Crystal  Space group  Functional  Effective mass of electrons [m_e]
Sr2CrO4Cl  Pbcm, #57  r2SCAN+U  4.60